ordered Zn₂NI₀.₅Cl₀.₅ (P2₁) by PBE -> density 4.81 g/cm³, E_compound − E_competing phases 4 meV atom⁻¹, atomisation energy per atom 2.57 eV atom⁻¹
CN₂OS₂ (P2₁/m) by r2SCAN+D4 -> density 2.08 g/cm³, E_compound − E_competing phases 385 meV atom⁻¹
Sr3Rh(CN)3 (P63/m) by r2SCAN -> density 3.97 g/cm³, E_compound − E_competing phases -46 meV atom⁻¹, atomisation energy per atom 5.54 eV atom⁻¹
BaHg3 (P63/mmc) by r2SCAN -> density 10.07 g/cm³, E_compound − E_competing phases -2 meV atom⁻¹, atomisation energy per atom 1.35 eV atom⁻¹, density of states at the Fermi level 0.65 per eV per atom
NaZnPO4 (Cmcm) by r2SCAN -> density 3.75 g/cm³, E_compound − E_competing phases 50 meV atom⁻¹, atomisation energy per atom 4.70 eV atom⁻¹
Nb₂O₁₁Ra₅ (Cm) by r2SCAN -> density 7.98 g/cm³, atomisation energy per atom 5.70 eV atom⁻¹
intermetallic Ba₂Au (P6₃mc) by r2SCAN+rVV10 -> density 5.35 g/cm³, E_compound − E_competing phases 18 meV atom⁻¹, atomisation energy per atom 3.26 eV atom⁻¹
intermetallic FeCoBe₄ (F4̄3m) by r2SCAN -> density 4.86 g/cm³, E_compound − E_competing phases 2 meV atom⁻¹, atomisation energy per atom 4.32 eV atom⁻¹, density of states at the Fermi level 0.35 per eV per atom
cesium cobalt gold fluoride (Cs₂CoAuF₆) (I4/mmm) by r2SCAN+U -> density 6.05 g/cm³
FeMoO₄ (iron(II) molybdate) (P1̄) by r2SCAN+U -> density 5.46 g/cm³, E_compound − E_competing phases 38 meV atom⁻¹; vs observed: FeMoO4 (β (MnMoO4 type, monoclinic), C2/m): density = 4.368 g/cm³ (X-ray density)
strontium ruthenium hydride (Sr₂RuH₄) (P4/mmm) by r2SCAN -> density 4.45 g/cm³, density of states at the Fermi level 0.117 per eV per atom
Cl₇Ge₂Li₃ (P1̄) by r2SCAN+rVV10 -> density 2.60 g/cm³, E_compound − E_competing phases 51 meV atom⁻¹, atomisation energy per atom 3.34 eV atom⁻¹
intermetallic ZrCu₂Cd (Fm3̄m) by r2SCAN -> density 8.58 g/cm³, E_compound − E_competing phases 1 meV atom⁻¹, atomisation energy per atom 3.81 eV atom⁻¹, density of states at the Fermi level 0.34 per eV per atom
ClInS (R3m) by r2SCAN+rVV10 -> density 4.11 g/cm³, E_compound − E_competing phases 18 meV atom⁻¹, atomisation energy per atom 3.41 eV atom⁻¹
K4CdP2 (R-3m) by r2SCAN -> density 2.17 g/cm³, E_compound − E_competing phases -67 meV atom⁻¹, atomisation energy per atom 2.08 eV atom⁻¹
BrCl₂I (C2/m) by r2SCAN+D4 -> density 3.57 g/cm³, E_compound − E_competing phases 71 meV atom⁻¹
MgZrTc4 (F-43m) by r2SCAN -> density 8.48 g/cm³, E_compound − E_competing phases 65 meV atom⁻¹, atomisation energy per atom 5.54 eV atom⁻¹, density of states at the Fermi level 0.73 per eV per atom
Mo2MnB2 (P4/mbm) by r2SCAN -> density 8.36 g/cm³, E_compound − E_competing phases -64 meV atom⁻¹, atomisation energy per atom 5.87 eV atom⁻¹, density of states at the Fermi level 0.33 per eV per atom
intermetallic Ti₄Ni₉Pd₃ (Amm2) by r2SCAN -> density 8.78 g/cm³, E_compound − E_competing phases 33 meV atom⁻¹, atomisation energy per atom 5.04 eV atom⁻¹, density of states at the Fermi level 0.19 per eV per atom
RbNbMoO6 (Cm) by r2SCAN -> density 4.46 g/cm³, atomisation energy per atom 5.77 eV atom⁻¹
potassium technetium oxide (KTcO₃) (Pm3̄m) by PBEsol -> density 5.33 g/cm³, density of states at the Fermi level 0.36 per eV per atom
intermetallic La₂RhIn (P4/mmm) by r2SCAN+rVV10 -> density 7.80 g/cm³, atomisation energy per atom 4.87 eV atom⁻¹, density of states at the Fermi level 0.751 per eV per atom
zirconium niobium germanide (Zr₂NbGe₂) (P4/mbm) by r2SCAN -> density 7.55 g/cm³, atomisation energy per atom 5.94 eV atom⁻¹, density of states at the Fermi level 0.358 per eV per atom
cesium tantalum telluride (CsTaTe₃) (P6₃/mmc) by r2SCAN+rVV10 -> density 6.50 g/cm³, atomisation energy per atom 4.07 eV atom⁻¹, density of states at the Fermi level 0.359 per eV per atom
FeGeO₅Ti (Cc) by r2SCAN+U -> density 4.37 g/cm³, E_compound − E_competing phases 43 meV atom⁻¹
NaInCr2O8·2H2O (C2/m) by r2SCAN -> density 3.30 g/cm³, E_compound − E_competing phases -17 meV atom⁻¹, atomisation energy per atom 4.29 eV atom⁻¹
Cr₂N₃P (Cmc2₁) by r2SCAN -> density 4.70 g/cm³, E_compound − E_competing phases 198 meV atom⁻¹, atomisation energy per atom 4.62 eV atom⁻¹
MoO₄Si (C2/m) by r2SCAN -> density 4.96 g/cm³, atomisation energy per atom 5.93 eV atom⁻¹
calcium beryllium cadmium phosphide (CaBeCdP₂) (P2₁/m) by PBE -> density 3.83 g/cm³, E_compound − E_competing phases 65 meV atom⁻¹, atomisation energy per atom 3.28 eV atom⁻¹
H₃NTi₄ (R3̄m) by r2SCAN -> density 4.69 g/cm³, E_compound − E_competing phases 72 meV atom⁻¹, atomisation energy per atom 4.61 eV atom⁻¹, density of states at the Fermi level 0.69 per eV per atom
lead uranium oxide (Pb₂UO₅) (C2/c) by r2SCAN -> density 8.88 g/cm³, atomisation energy per atom 5.48 eV atom⁻¹
marcasite-type ruthenium ditelluride by r2SCAN+rVV10 -> density 8.62 g/cm³, E_compound − E_competing phases -413 meV atom⁻¹, atomisation energy per atom 4.31 eV atom⁻¹; vs observed: RuTe2 (pyrite, Pa-3): density = 9.066 g/cm³